DFT results

Zn2GaAl [Pmma] by DFT (r2SCAN) → ΔE_hull 63 meV atom⁻¹, cohesive energy Ec 2.28 eV/atom, Fermi-level density of states 0.28 per eV per atom, bare Sommerfeld coefficient 2.64 mJ/(mol K²), density 6.13 g cm⁻³
NpSbTe4 [C2/m] by r²SCAN+rVV10 → ΔE_hull 202 meV atom⁻¹, cohesive energy Ec 3.43 eV/atom, Fermi-level density of states 0.41 per eV per atom, bare Sommerfeld coefficient 5.76 mJ/(mol K²), density 6.89 g cm⁻³, formation energy per atom including spin-orbit coupling -0.475 eV/atom
monoclinic CrGaO₃ [C2/c, no. 15] by harmonic phonons in HSE06 (as a correction to r²SCAN's, with PBEsol+U's Born charges) → lattice vibrational entropy at 298 K from HSE06 harmonic phonons 76.0 J/(mol K), lattice heat capacity at 298 K from HSE06 harmonic phonons 88.0 J/(mol K), high-to-low edge ratio of the lowest-lying vibrational band gap with the HSE06 hybrid functional (1 for a gapless spectrum) 1, maximum HSE06 phonon frequency at Γ (no NAC) 771 cm-1, largest imaginary phonon frequency (HSE06, given as negative, 0 if none) 0 cm-1, lowest ω_opt(Γ) from HSE06 (< 0 if imaginary) 119 cm-1
tetragonal NbW [P4/mmm, no. 123] by PBEsol+DMFT → Sommerfeld parameter γ 2.926 mJ/(mol K²)
monoclinic Al₂CuRu₂ [P2/c, no. 13], 2:2 superlattice by PBEsol+DMFT → Sommerfeld parameter γ 9.270 mJ/(mol K²)
tetragonal Ni₃ScZr₂ [P4/mmm, no. 123] by DFT (r2SCAN) → ΔE_hull 93 meV atom⁻¹, cohesive energy Ec 5.26 eV/atom, Fermi-level density of states 0.95 per eV per atom, bare Sommerfeld coefficient 13.38 mJ/(mol K²), density 6.91 g cm⁻³
tetragonal AlCo₂Ge₂Si [P4̄m2, no. 115] by PBEsol+DMFT → Sommerfeld parameter γ 8.640 mJ/(mol K²)
Nb [Im-3m], +5.4% shear strain between [110] and [001] by PBEsol+DMFT → Sommerfeld parameter γ 4.166 mJ/(mol K²) [experiment: unstrained Nb (bcc, Im-3m): Sommerfeld coefficient 7.66 mJ/(mol K²)]